Simulation summary

Formula & Symmetry & Functional & First phonon bandgap edge ratio f_upper/f_lower from r2SCAN (1 when no gap exists) & Vibrational zero-point energy at the r²SCAN level [meV atom⁻¹] & r2SCAN phonon entropy S_ph(298 K) [J/(mol K)] \\
\hline
TaHfPS & Imm2 & r2SCAN, harmonic & 1.60 & 45.0 & 102.8 \\
TaReP2 & P-6m2 & r2SCAN, harmonic & 1.56 & 46.3 & 104.4 \\
Ga2MoTi3 & P-3m1 & r2SCAN, harmonic & 1.00 & 38.7 & 165.6 \\